DFT results

crystal  space group  system  functional  result
ZnAgHf  P4/nmm, No. 129  -  r²SCAN  principal component of the electric field gradient at the hafnium site 0.75 ×10²¹ V/m²; quadrupole asymmetry parameter for hafnium 0.00; absolute value of eQV_zz/h at the hafnium nucleus 61.2 MHz; highest Hf NQR frequency 13.1 MHz; principal component of the electric field gradient at the silver site -1.23 ×10²¹ V/m²; quadrupole asymmetry parameter for silver 0.00
Bi5MgLa3  P6_3/mcm, No. 193  (10-10) surface plane, terminated by La over Bi  r2SCAN+rVV10  azimuthally averaged tensile surface stress 1.1 N/m